First-principles data

- Ce₂BiON (I4̄m2, no. 119): DFT (r2SCAN) volume of the unit cell 213.2 Å³, number of formula units Z 2
- SrAu₂SnS₄ (I222, no. 23): DFT (r2SCAN) volume of the unit cell 413.4 Å³, number of atoms in the cell 16
- Ru₂Pt (P3̄m1, no. 164): r²SCAN+rVV10 volume of the unit cell (3 atoms) 42.31 Å³
- NaCl-type CrTe: DFT-PBE volume of the unit cell 188.5 Å³, number of formula units Z 4, volume per atom 23.56 Å³
- Cu₆Mn₉O₂₀ (C2/m, no. 12): r²SCAN+U volume of the unit cell 1456 Å³, number of formula units Z 4, volume per atom 10.40 Å³
- beta-SeO₂ (Pmc2₁, no. 26): rVV10 volume of the unit cell (12 atoms) 175.9 Å³
- Cu₅Ga₂Al (I4/mmm, no. 139): DFT (r2SCAN) volume of the unit cell 201.6 Å³, number of atoms in the cell 16
- Sr₃Bi₂Se₆ (R3̄m, no. 166): rev-vdW-DF2 volume of the unit cell (hexagonal axes) 983.8 Å³, number of formula units Z 3
- LuHfNbO₆ (Pc, no. 7): DFT-PBE volume of the unit cell (Z = 2) 216.4 Å³, volume per atom 12.02 Å³
- In₂AsPS₆ (Imm2, no. 44): DFT-PBEsol volume of the unit cell (20 atoms) 461.4 Å³
- MoPt₂ (Immm, no. 71): optB88-vdW volume of the unit cell 92.86 Å³, number of atoms in the cell 6, volume per atom 15.48 Å³
- RbK₂NaI₄ (P2/m, no. 10): TM volume of the unit cell 333.0 Å³, number of formula units Z 1, volume per atom 41.62 Å³
- alpha-SnWO₄: DFT (r2SCAN) volume of the unit cell (Z = 4) 330.7 Å³
- Mg₃ZnTi₂Si₂O₁₂ (P1, no. 1): SevenNet-l3i5+D3(BJ) (machine-learned potential) volume of the unit cell (20 atoms) 219.1 Å³, volume per atom 10.95 Å³
- BaMgAu₂Zn (I4̄m2, no. 119): DFT (r2SCAN) volume of the unit cell 239.1 Å³, number of atoms in the cell 10
- PtPdSi (P4/nmm, no. 129): DFT (r2SCAN) volume of the unit cell (6 atoms) 87.28 Å³
- InAl₃As₂Sb₂ (Cm, no. 8): SCAN+rVV10 volume of the unit cell 433.0 Å³, number of formula units Z 2
- cubic BaF₂: hybrid DFT (HSE06) volume of the unit cell 239.2 Å³, number of formula units Z 4
- Pb₄SnS₂Te₃ (R3̄m, no. 166): DFT-PBEsol volume of the unit cell (hexagonal axes, 30 atoms) 886.7 Å³
- Al₄N₂PSb (Amm2, no. 38): DFT (r2SCAN) volume of the unit cell (16 atoms) 255.6 Å³
- BaCuP (P2₁3, no. 198): r²SCAN+rVV10 volume of the unit cell 271.8 Å³, number of formula units Z 4
- NiCu₂ (I4/mmm, no. 139): SevenNet-l3i5 (machine-learned potential) volume of the unit cell 68.57 Å³, number of formula units Z 2
- Cd₂Zn₂STe₃ (Amm2, no. 38): hybrid DFT (HSE06) volume of the unit cell 472.6 Å³, number of formula units Z 2, volume per atom 29.54 Å³
- Sr₂Zn₃O₅ (Immm, no. 71): hybrid DFT (HSE06) volume of the unit cell (20 atoms) 259.5 Å³, volume per atom 12.98 Å³
- Nb₂BC (P3̄m1, no. 164): DFT (r2SCAN) volume of the unit cell (8 atoms) 93.04 Å³, volume per atom 11.63 Å³
- Rb2HfAs2 (Ibam): DFT-PBE volume of the unit cell (Z = 4) 746.2 Å³, volume per atom 37.31 Å³
- HfMo2 (Fd-3m): PET-OMat (a learned potential that was trained on PBE), at its own relaxed structure and not DFT's volume of the unit cell 433.2 Å³, number of formula units Z 8
- MgHgZn₂Se₄ (I4̄2m, no. 121): DFT (r2SCAN) volume of the unit cell 401.9 Å³, number of atoms in the cell 16
- CuNbO₃ (C2/m, no. 12): SevenNet-0 (machine-learned potential) volume of the unit cell (Z = 8) 580.6 Å³
- (NO₂)H₃F₄ (R3, no. 146): rev-vdW-DF2 volume of the unit cell (hexagonal axes) 392.1 Å³, number of formula units Z 3, volume per atom 13.07 Å³
- K₂LiAlH₆ (Fm3̄m, no. 225): r²SCAN+D3(BJ)-ATM volume of the unit cell (40 atoms) 459.5 Å³, volume per atom 11.49 Å³
- SiGeC₁₄ (Imm2, no. 44): PET-OMAD-S (machine-learned potential) volume of the unit cell 223.5 Å³, number of formula units Z 2